Within r2SCAN+rVV10, a tetragonal Ba2Bi(101) slab (space group #139) is found to have a work function of 2.27 eV.
Within r2SCAN+rVV10, the (100) surface of AuPb2Sn (space group I-42m) is found to have a work function of 3.87 eV.
The (110) surface of SnGe (space group F-43m) was studied in DFT-r2SCAN, where its work function equals 4.62 eV.
a tetragonal In2SnS(110) slab (space group #122) (6.6 Å film) was studied in DFT-PBEsol, where its work function equals 4.39 eV.
Within DFT-r2SCAN, a rhombohedral Zr3NbC4(01-18) slab (space group #166) (Zr3NbC4-terminated, with Zr3NbC4 beneath) is found to have a work function of 3.68 eV.
an orthorhombic LaPd5Si2(011) slab (space group #71) (La-terminated, with Pd beneath) was studied in DFT-r2SCAN, where its work function equals 2.59 eV.
a tetragonal V2MoAu(100) slab (space group #129) (9.2 Å film) was studied in HSE03, where its work function equals 3.91 eV.
The (112) surface of Fe5AlSi4 (space group P4/mmm) (no spin) was studied in DFT-r2SCAN, where its work function equals 4.84 eV.
a monoclinic La2Ni2Zn3Al(001) slab (space group #8) (terminated by a half-occupied layer of Zn, with La beneath) was studied in DFT-r2SCAN, where its work function equals 3.42 eV.
Within DFT-PBEsol, a tetragonal Ba2Sc2Sb2P(100) slab (space group #139) (4.9 Å film) is found to have a work function of 2.38 eV.
a trigonal Li13Sn5(0001) slab (space group #164) (Li-terminated, with Sn, Li and Li beneath) was studied in DFT-r2SCAN, where its work function equals 2.60 eV.
a tetragonal Tm2CoIn8(113) slab (space group #123) (no spin) was studied in DFT-PBEsol, where its work function equals 4.15 eV.